DFT-PBEsol run on Nb₁₁Os [Immm, orthorhombic] finished: volume of the conventional unit cell (Z = 2) = 410.4 Å³
DFT-r2SCAN run on cubic CoGe finished: cell volume V (8 atoms) = 96.56 Å³, volume per atom = 12.07 Å³
DFT-r2SCAN run on MgHf2TiN4 [Imma] finished: cell volume V (Z = 4) = 345.3 Å³, volume per atom = 10.79 Å³
r2SCAN+rVV10 run on Sr4Ni11O25 [P-1] finished: conventional cell volume (80 atoms) = 964.0 Å³
r2SCAN+U run on Ni₂P₂O₇ [C2/c, monoclinic] finished: cell volume V (Z = 4) = 483.6 Å³
DFT-r2SCAN run on CuS₂ [R3̄m, rhombohedral] finished: volume of the unit cell (hexagonal axes) = 154.5 Å³, number of atoms in the cell = 9
DFT-r2SCAN run on TiAl3-type VPd₃ finished: unit-cell volume (Z = 2) = 115.9 Å³
DFT-HSE06 run on AlAu₂Cu₉ [P3̄m1, trigonal] finished: conventional cell volume = 158.2 Å³, number of formula units Z = 1, volume per atom = 13.18 Å³
DFT-r2SCAN run on Ba₂CaWH₆ [Fm3̄m, cubic] finished: volume of the conventional unit cell (40 atoms) = 578.0 Å³, volume per atom = 14.45 Å³
DFT-PBE run on TaNbN2 [P-6m2] finished: volume of the conventional unit cell (4 atoms) = 43.76 Å³
DFT-PBEsol run on FeAu4Cu3 [Pmmm] finished: conventional cell volume = 114.8 Å³, number of formula units Z = 1
optB88-vdW run on Heusler YPd₂Sn finished: unit cell volume (16 atoms) = 319.6 Å³
optB88-vdW run on NaInO2 [R-3m] finished: volume of the conventional unit cell (hexagonal axes) = 155.1 Å³, number of atoms in the cell = 12
DFT-PBE run on MgInAlO₄ [Imma, orthorhombic] finished: unit-cell volume (Z = 4) = 321.8 Å³
r2SCAN+D3(BJ) run on RbLiZnO2 [I-4m2] finished: volume of the conventional unit cell = 136.8 Å³, number of atoms in the cell = 10
DFT-PBE run on kieserite-type MgH2SeO5 [C2/c] finished: volume of the conventional unit cell = 405.0 Å³, number of atoms in the cell = 36
DFT-PBEsol run on TiHf₂O₆ [P3̄1m, trigonal] finished: conventional cell volume (Z = 1) = 102.9 Å³, volume per atom = 11.44 Å³
DFT-PBE run on AgBaErS3 [C2/m] finished: volume of the conventional unit cell (Z = 4) = 591.8 Å³
DFT-PBE run on Ru₂GeSi [Fm3̄m, cubic] finished: volume of the unit cell = 213.5 Å³, number of formula units Z = 4
DFT-PBE run on Sc₂O₂Se [I4/mmm, tetragonal] finished: cell volume V = 149.6 Å³, number of atoms in the cell = 10
DFT-r2SCAN run on scheelite-type BaWO4 [I41/a] finished: unit cell volume = 404.2 Å³, number of formula units Z = 4
DFT-r2SCAN run on Nd14Cu2P6S7 [Pmmm] finished: conventional cell volume (29 atoms) = 689.9 Å³
DFT-PBE run on LiNaAg₂O₂ [C2/c, monoclinic] finished: conventional cell volume = 354.9 Å³, number of formula units Z = 4, volume per atom = 14.79 Å³
DFT-PBEsol run on K₂NaZnF₆ [I4/m, tetragonal] finished: unit-cell volume (Z = 2) = 285.0 Å³, volume per atom = 14.25 Å³